vdW-DF3-opt2 gives a lead substitutional on gallium in Zr3GaN2 (No. 194) (1 out of 6) a mean density of states in a window of roughly ±0.4 eV centred on EF of 0.436 states/eV per atom.
r²SCAN+rVV10 predicts that LaPd2Bi2 (P21/m) has a mean atoms-in-molecules (AIM) basin volume for La of 24.7 Å³, a mean atoms-in-molecules (AIM) basin volume for Pd of 21.9 Å³ and a mean atoms-in-molecules (AIM) basin volume for Bi of 27.0 Å³.
DFT-r2SCAN predicts that TiRhCuZn (No. 216) has a number of 3d electrons per titanium atom in filled states of 2.9, an occupied Ti 3d band center relative to the Fermi level of -2.31 eV, a number of 4d electrons per rhodium atom in filled states of 8.5, an occupied Rh 4d band center relative to the Fermi level of -2.93 eV, a number of 3d electrons per copper atom in filled states of 9.7 and an occupied Cu 3d band center relative to the Fermi level of -3.56 eV.
DFT-r2SCAN gives Mg2AuGaSe4 (No. 121) (external pressure of 2 GPa) an atomic volume of 25 Å3/atom.
DFT-r2SCAN predicts that Ni3Ga4O6F6 (No. 217) has a net magnetization of 0.1 μB/atom.
MACE-MPA-0 (machine-learned potential) predicts that Cs2KAg3O6 (No. 12) (remark: without LO-TO splitting) has a highest optical phonon frequency at Γ of 471 cm^-1.
DFT-r2SCAN predicts that SrCoZn3 (Pm-3m) has a Vzz(Sr) of 0.00 ×10²¹ V/m², a Vzz(Co) of 0.00 ×10²¹ V/m², a Vzz(Zn) of -9.43 ×10²¹ V/m², a η of the EFG at Zn of 0.00, a magnitude of CQ(Zn) of 27.8 MHz and a highest-frequency Zn NQR line of 8.35 MHz.
DFT-r2SCAN gives Sr2Cu(SeO3)3 (No. 2) a net magnetization of 0.0 μB/atom.
r²SCAN+rVV10 with HSE06 band edges predicts that tetragonal NbAs(103) on rhombohedral LaAlO3(11-20) (remark: this method failed a lab check: a barrier's change between two metals on one substrate) has a Schottky barrier Φn of 1.70 eV and a Schottky barrier Φp of 3.54 eV.
DFT-r2SCAN gives NiAu2Zn3 (P4/mmm) a minimum nickel–zinc bond distance d_min of 2.49 Å and a minimum gold–zinc bond distance d_min of 2.72 Å.
DFT-r2SCAN gives SmAuSn (No. 186) a frequency-pressure slope of the highest phonon mode of 3.7 cm-1/GPa, a mode Grüneisen parameter γ of the highest optical phonon of 2.00, a minimum mode Grüneisen parameter for frequencies at or above 50 cm-1 of 1.4 and a K0 of 82 GPa.
the RPA on formation and cohesion (on r²SCAN's orbitals) gives spinel zinc gallate an E_f (RPA) of -2.08 eV/atom and a RPA cohesive energy of 4.42 eV/atom.
DFT-r2SCAN predicts that Bi(BF4)3 (No. 176) has a number of 6s electrons per bismuth atom in filled states of 1.9, a Bi 6s-band center vs. VBM (occupied states) of -6.84 eV, a number of 6p electrons per bismuth atom in filled states of 0.9, a Bi 6p-band center vs. VBM (occupied states) of -4.86 eV, a number of 2p electrons per boron atom in filled states of 0.8 and a B 2p-band center vs. VBM (occupied states) of -4.48 eV.
r²SCAN+rVV10 gives CsKNa2Te2 (No. 99) a density-of-states mass of conduction electrons of 0.26 m₀, an effective DOS Nc (T = 300 K) of 3.3e+18 cm^-3, an energy separation to the next conduction band of 0.71 eV, a valence-band hole effective mass of 1.6 m₀, an effective hole mass for density of states calculations of 3.0 m₀ and an effective density of states for holes at T = 300 K of 1.3e+20 cm^-3.
MACE-MPA-0 (machine-learned potential) gives MgCd3Zn2Te6 (No. 8) an atomic volume of 34 Å3/atom.
DFT-r2SCAN gives ScCo3Ga2 (No. 191) a net magnetization of 0.0 μB/atom.